Calculated properties

compound; space group; method; result
Mg4PdGa2; Cmmm; r2SCAN meta-GGA; "Bader volume averaged over Mg sites 7.4 Å³; Bader volume averaged over Pd sites 34.7 Å³; Bader volume averaged over Ga sites 33.5 Å³"
Ca2Cu3Ge5; Ibam, #72; r2SCAN meta-GGA; "Bader volume averaged over Ca sites 13.8 Å³; Bader volume averaged over Cu sites 15.7 Å³; Bader volume averaged over Ge sites 20.9 Å³"
Ba2CaB6O12; R-3c, #167; r2SCAN meta-GGA; "Bader volume averaged over Ba sites 24.5 Å³; Bader volume averaged over Ca sites 12.3 Å³; Bader volume averaged over B sites 1.6 Å³; Bader volume averaged over O sites 16.0 Å³"
YCo4B; P6/mmm, #191; r2SCAN meta-GGA; "Bader volume averaged over Y sites 13.9 Å³; Bader volume averaged over Co sites 12.9 Å³; Bader volume averaged over B sites 8.4 Å³"
LiPaSe3; C2/c, #15; r2SCAN+rVV10; "Bader volume averaged over Li sites 4.1 Å³; Bader volume averaged over Pa sites 19.8 Å³; Bader volume averaged over Se sites 37.2 Å³"
Ra3Si4P6; P21/m, #11; r2SCAN+rVV10; "Bader volume averaged over Ra sites 29.9 Å³; Bader volume averaged over Si sites 12.4 Å³; Bader volume averaged over P sites 31.3 Å³"
ScPtGa; Pnma, #62; r2SCAN meta-GGA; "Bader volume averaged over Sc sites 10.8 Å³; Bader volume averaged over Pt sites 26.0 Å³; Bader volume averaged over Ga sites 14.9 Å³"
K3PaSe8; I-42m, #121; r2SCAN+rVV10; "Bader volume averaged over K sites 22.3 Å³; Bader volume averaged over Pa sites 19.3 Å³; Bader volume averaged over Se sites 35.6 Å³"
SrAg2CuF6; P21/c, #14; r2SCAN+U; "Bader volume averaged over Ag sites 19.5 Å³; Bader volume averaged over Sr sites 16.6 Å³; Bader volume averaged over Cu sites 9.0 Å³; Bader volume averaged over F sites 13.7 Å³"
PtSnTe; P213, #198; r2SCAN meta-GGA; "Bader volume averaged over Pt sites 23.1 Å³; Bader volume averaged over Sn sites 20.3 Å³; Bader volume averaged over Te sites 26.6 Å³"
Ta2Sb5S12; C2/m, #12; r2SCAN+rVV10; "Bader volume averaged over Ta sites 12.2 Å³; Bader volume averaged over Sb sites 21.3 Å³; Bader volume averaged over S sites 26.4 Å³"
TlUTe2Cl; P21/m, #11; r2SCAN+rVV10; "Bader volume averaged over Tl sites 32.7 Å³; Bader volume averaged over U sites 22.3 Å³; Bader volume averaged over Te sites 43.5 Å³; Bader volume averaged over Cl sites 34.5 Å³"
CuNiF6; R-3, #148; r2SCAN+U; "Bader volume averaged over Cu sites 6.9 Å³; Bader volume averaged over Ni sites 7.0 Å³; Bader volume averaged over F sites 12.7 Å³"
Rh5Ir4Pt; P4/mmm; r2SCAN meta-GGA; "Bader volume averaged over Rh sites 13.1 Å³; Bader volume averaged over Ir sites 14.9 Å³; Bader volume averaged over Pt sites 15.8 Å³"
TiH2Se2; C2/m, #12; r2SCAN+rVV10; "Bader volume averaged over Ti sites 9.5 Å³; Bader volume averaged over H sites 10.2 Å³; Bader volume averaged over Se sites 31.5 Å³"
Zr3Nb3Ru10B4; Amm2, #38; r2SCAN meta-GGA; "Bader volume averaged over Zr sites 12.4 Å³; Bader volume averaged over Nb sites 12.7 Å³; Bader volume averaged over Ru sites 16.7 Å³; Bader volume averaged over B sites 7.8 Å³"